r2SCAN predicts that CaFe3Sn4 (Fmmm) has a volume of the unit cell of 1274 Å³ and a number of atoms in the cell of 64.

MEAM (force field) gives bcc lithium a unit cell volume (2 atoms) of 44.06 Å³.

PET-OMat-S (machine-learned potential) predicts that NiCu3 (Cmmm) has a volume of the unit cell (Z = 2) of 91.76 Å³.

r2SCAN gives ZrV2N (P4/nmm) a unit cell volume of 104.4 Å³ and a number of atoms in the cell of 8.

PBE predicts that PrTiO2S (P4/mmm) (remark: not the ground state) has a cell volume (5 atoms) of 75.79 Å³.

PBEsol predicts that BaSrZr2O6 (I-42m) has a conventional cell volume of 282.5 Å³ and a number of atoms in the cell of 20.

PET-OMat-S (machine-learned potential) gives ZrSi3C2Ge2 (P3m1) a unit-cell volume (Z = 1) of 138.7 Å³ and a volume per atom of 17.34 Å³.

r2SCAN+rVV10 gives C16H13BN2 (P2_1) a conventional cell volume of 584.3 Å³, a number of atoms in the cell of 64 and a volume per atom of 9.130 Å³.

r2SCAN gives CsBiMoSe5 (P4/nmm) a cell volume V (Z = 2) of 474.6 Å³ and a volume per atom of 29.66 Å³.

PET-OMAD-S (machine-learned potential) predicts that Hf6O (P-31m) has a volume of the conventional unit cell (7 atoms) of 133.1 Å³ and a volume per atom of 19.01 Å³.

r2SCAN+U+rVV10 gives In2V3Cl8 (C2/m) a conventional cell volume (26 atoms) of 689.5 Å³.

r2SCAN predicts that IrCuO4 (Cmmm) has a unit cell volume (12 atoms) of 122.8 Å³ and a volume per atom of 10.23 Å³.